Simulation summary

We ran r²SCAN+rVV10 on Sr2LaSe3 in P-3m1 and found that its volume of the conventional unit cell (6 atoms) is 176.4 Å³. When Ca3Au3Ga2 in Cmcm is calculated with r2SCAN, the volume of the conventional unit cell is 724.5 Å³ and the number of atoms in the cell is 32. When PtTiNb2S8 in P3m1 is calculated with LDA, the volume of the conventional unit cell is 212.7 Å³ and the number of atoms in the cell is 12. When CuSe2Cl in P2_1/c is calculated with r²SCAN+D4, the volume of the conventional unit cell is 377.1 Å³ and the number of formula units Z is 4. We ran r2SCAN on LiMgIr4Sn4 in Pmm2 and found that its volume of the conventional unit cell (Z = 1) is 184.9 Å³. We ran r²SCAN+U on Mg4Mo2O9 in C2/c and found that its volume of the conventional unit cell (60 atoms) is 638.4 Å³. We ran r²SCAN+D3(BJ) on InAl3Se4 in P6_3mc and found that its volume of the conventional unit cell (16 atoms) is 415.4 Å³ and its volume per atom is 25.96 Å³. When ZrWC in P-62m is calculated with r2SCAN, the volume of the conventional unit cell (Z = 3) is 121.0 Å³ and the volume per atom is 13.44 Å³. We ran r²SCAN+rVV10 on Ag2SiSe3 in Cc and found that its volume of the conventional unit cell (Z = 4) is 553.0 Å³. When B20 NiSi in P213 is calculated with r2SCAN, the volume of the conventional unit cell is 88.99 Å³ and the number of atoms in the cell is 8. We ran r2SCAN on HfSiC2 in P6_3mc and found that its volume of the conventional unit cell (Z = 2) is 104.6 Å³. When Ca3AlAs3 in Pnma is calculated with r²SCAN+rVV10, the volume of the conventional unit cell (Z = 4) is 679.8 Å³ and the volume per atom is 24.28 Å³.